DFT results

As5Ga6Sb (P1, no. 1), neutral native arsenic interstitial, 24-atom host supercell
functional: GGA-PBEsol
max. displacement of host atoms: 1.268 Å

GaInS3 (R3c, no. 161), neutral native sulfur interstitial, 30-atom host supercell
functional: GGA-PBE
max. displacement of host atoms: 0.645 Å

fcc iridium (Fm-3m, no. 225), neutral nitrogen interstitial, 27-atom host supercell
functional: GGA-PBEsol
max. displacement of host atoms: 0.210 Å